With r²SCAN, we obtain for CuMnSn$_{2}$Se$_{5}$ [Cmc2$_{1}$, no. 36] an energy of formation of -0.40 eV/atom.